Computed values

HfSc2MgS6 [R3]
functional: r2SCAN shifted to the HSE06 gap
n⊥c (λ = 589 nm): 2.82
index of refraction for c-polarized light (589 nm): 2.85

ReCs2O2S2 [C2/c]
functional: r2SCAN+rVV10
DOS effective mass md* of the conduction band: 11 m0
effective density of states for electrons at T = 300 K: 9.3e+20 cm⁻³
energy offset of the next same-spin conduction band: 0.00 eV
effective mass of a hole (m*h): 11 m0
mdh*: 9.9 m0
hole effective density of states (Nv) at 300 K: 7.8e+20 cm⁻³

Ni18Sc6Ge11 [Immm]
functional: DFT (r2SCAN)
average Sc Bader charge: 1.58 e
average Ni Bader charge: -0.37 e
average Ge Bader charge: -0.25 e

PtIr4Ca2B4 [Fmmm]
functional: DFT (r2SCAN)
elastic constant C44: 93.5 GPa
elastic constant C55: 112 GPa
elastic constant C66: 82.2 GPa

Cu2BaSiSeS3 [P1]
functional: DFT (r2SCAN)
elastic constant C24: -5.9 GPa
elastic constant C25: 0.3 GPa
elastic constant C26: 1.9 GPa
elastic constant C34: -0.3 GPa
elastic constant C35: -0.2 GPa
elastic constant C36: -0.9 GPa

Ga2AuMg6 [P-62m]
functional: DFT (r2SCAN)
V/N: 19.6 Å3/atom

SiO2 [Cc], O 1s core level, reference: IrO2, in space group 136
functional: DFT (r2SCAN)
binding energy below the valence band edge: 529.71 eV
BE shift: -0.29 eV
initial-state BE shift: -3.89 eV
final-state contribution to the core-level shift: 3.60 eV

Cu2Ni4Sr3P6 [Immm]
functional: DFT (r2SCAN)
imaginary part of the interband dielectric function at 0.5 eV: 74
imaginary part of the interband dielectric function at 0.75 eV: 40
imaginary part of the interband dielectric function at 1 eV: 20
imaginary part of the interband dielectric function at 1.25 eV: 13
imaginary part of the interband dielectric function at 1.5 eV: 9.7
imaginary part of the interband dielectric function at 2 eV: 7.6

hexagonal Ho(10-10)/tetragonal BaTe2(101) stack
functional: r2SCAN+rVV10
remark: this method failed a lab check: work of separation
work of separation per unit area: 2.60 J m-2

InTlFrCl3 [Cmmm]
functional: DFT (r2SCAN)
average electron effective mass: 0.56 m0

CaCoNpO6 [P-31c]
functional: r2SCAN+U shifted to the HSE06 gap
refractive index n (λ → ∞): 2.21
electronic part of the relative permittivity (εel): 4.89
index of refraction at 589 nm: 2.31
zero-frequency electronic birefringence Δn(0): 0.225
double refraction for 589 nm light: 0.254
threshold energy for direct absorption of 1 per micrometer: 2.78 eV

K2AuBrCl3 [Amm2]
functional: optB88-vdW
remark: doubtful: it includes the strain energy of another functional's geometry
ΔHf: -1.44 eV per atom